Simulation summary

Calculations on Zn2OS in I-42d with r²SCAN+rVV10 yield a unit cell volume (16 atoms) of 240.9 Å³.
With DFT-r2SCAN, we obtain for Co<sub>2</sub>ZnAl in Fm-3m a unit cell volume (Z = 4) of 183.7 Å³ and a volume per atom of 11.48 Å³.
Calculations on Hf<sub>3</sub>O<sub>4</sub> in Cmc2<sub>1</sub> with DFT-r2SCAN yield a unit cell volume (Z = 20) of 1929 Å³.
With WC, we obtain for K2TiRuO6 in Fm-3m a unit cell volume of 463.7 Å³ and a number of formula units Z of 4.